r2SCAN+rVV10 predicts that NiHfS2 in P3m1 has a conventional cell volume (4 atoms) of 66.16 Å³.

r2SCAN+U predicts that La3Ti3O8Se2 in P21/m has a conventional cell volume of 511.0 Å³, a number of atoms in the cell of 32 and a volume per atom of 15.97 Å³.

r2SCAN predicts that TaCoAl5 in P4/mmm has a conventional cell volume of 105.9 Å³ and a number of atoms in the cell of 7.

r2SCAN gives Ti8Se3 in C2/m a conventional cell volume (88 atoms) of 1459 Å³.

PET-OMAD-S (machine-learned potential) gives GaAl3N4 in Cm a conventional cell volume of 171.2 Å³ and a number of formula units Z of 2.

rVV10 gives chalcocyanite (copper sulphate) a conventional cell volume of 280.6 Å³ and a number of atoms in the cell of 24.

PBE gives SmCd in Pm-3m a conventional cell volume (2 atoms) of 59.54 Å³.

rVV10 gives Ag2BrI3 in Pm a conventional cell volume of 198.3 Å³, a number of formula units Z of 1 and a volume per atom of 33.06 Å³.

GFN1-xTB (tight binding) gives titanium in Fm-3m a conventional cell volume (4 atoms) of 73.32 Å³.

MACE-MPA-0 (machine-learned potential) predicts that KZnInH6 in P-6m2 has a conventional cell volume of 143.5 Å³ and a number of atoms in the cell of 9.

r2SCAN gives CaAu4Sn in F-43m a conventional cell volume of 496.3 Å³, a number of formula units Z of 4 and a volume per atom of 20.68 Å³.

LDA gives ZrNbSiGe in Pmm2 a conventional cell volume of 134.5 Å³ and a number of formula units Z of 2.

SevenNet-l3i5 (machine-learned potential) gives NbPdNi2Si4 in Pm a conventional cell volume of 109.0 Å³ and a number of atoms in the cell of 8.

r2SCAN+rVV10 gives Cs2CaYbBi2 in P-4m2 a conventional cell volume of 264.2 Å³ and a number of formula units Z of 1.

r2SCAN predicts that YAgSe2 in P2_12_12_1 has a conventional cell volume of 398.9 Å³ and a number of atoms in the cell of 16.

r2SCAN predicts that Ta15Ru in Pm-3m has a conventional cell volume (16 atoms) of 284.2 Å³.

PBEsol gives Mg6SnO8 in Fm-3m a conventional cell volume of 625.7 Å³ and a number of formula units Z of 4.

r2SCAN gives LiPbSbS3 in P21/m a conventional cell volume (12 atoms) of 286.3 Å³ and a volume per atom of 23.86 Å³.

rev-vdW-DF2 predicts that Sb2STe2 in C2/m has a conventional cell volume (20 atoms) of 650.5 Å³.

PBEsol gives Zr3Sn in Pm-3m a conventional cell volume of 85.88 Å³ and a number of atoms in the cell of 4.

r2SCAN predicts that SrPt2P3 in P2_1/c has a conventional cell volume (Z = 4) of 522.7 Å³ and a volume per atom of 21.78 Å³.

GFN1-xTB (tight binding) predicts that Ga3AlAs3P in Amm2 has a conventional cell volume of 367.6 Å³, a number of atoms in the cell of 16 and a volume per atom of 22.97 Å³.

PBE predicts that WNi2Al in Fm-3m has a conventional cell volume (Z = 4) of 206.8 Å³ and a volume per atom of 12.92 Å³.

r2SCAN predicts that LaY3Hf2Zr2O14 in C2/m has a conventional cell volume of 586.9 Å³ and a number of atoms in the cell of 44.

r2SCAN predicts that LaAu2GaAl in I-4m2 has a conventional cell volume (10 atoms) of 210.4 Å³.

LDA gives RuRhAl2 in P4/mmm a conventional cell volume (4 atoms) of 51.53 Å³ and a volume per atom of 12.88 Å³.

r2SCAN+U predicts that MnFe3O2(PO4)2 in P-1 has a conventional cell volume of 181.6 Å³ and a number of formula units Z of 1.

MACE-MPA-0 (machine-learned potential) predicts that platinous oxide in P6_3mc has a conventional cell volume of 51.16 Å³ and a number of formula units Z of 2.

PBEsol predicts that Hf2Ni in I4/mcm has a conventional cell volume of 207.2 Å³ and a number of formula units Z of 4.

vdW-DF gives HfRuBr6 in P-31m a conventional cell volume of 259.0 Å³, a number of atoms in the cell of 8 and a volume per atom of 32.37 Å³.

PET-OMat-S+D3(BJ) (machine-learned potential) predicts that Bi2Sb2SeTe5 in P2/m has a conventional cell volume of 318.0 Å³ and a number of atoms in the cell of 10.

MACE-MPA-0 (machine-learned potential) gives Ba4SnPbO8 in P2/m a conventional cell volume of 254.1 Å³, a number of atoms in the cell of 14 and a volume per atom of 18.15 Å³.